Calculated properties

Si(111) with a LuSi overlayer, with S segregated at the interface | r2SCAN with HSE06 band edges (remark: this method failed its lab check) | electron barrier: 0.51 eV | hole barrier: 0.61 eV
monoclinic HfO2 in P21/c, Ti on Hf's site next to Y on Hf's site | HSE06 (remark: the host may rearrange around Ti_Hf–Y_Hf(+1); the host may rearrange around Y_Hf(+1)) | binding energy (positive if they attract) (Fermi level at the host's own trapped hole's level): 0.18 eV
RhSn in P63/mmc | r²SCAN | mean Bader charge (Rh): -0.71 e | mean Bader charge (Sn): 0.71 e
Cd2(SO4)(OH)2 in C2/c, Cd vacancy, in the growth that favours it most | r2SCAN with HSE06 band edges | formation energy with Fermi level at valence band top (charge +2): 2.86 eV | formation energy with Fermi level at valence band top (charge +1): 2.40 eV | formation energy with Fermi level at valence band top (charge -1): 5.33 eV | formation energy with Fermi level at valence band top (charge -2): 7.91 eV